DFT results

Q: What does DFT (LDA) give for monoclinic Cs3KAg2As2 in Pm?
A: The hole effective mass (harmonic mean over directions) is 1.764 m0.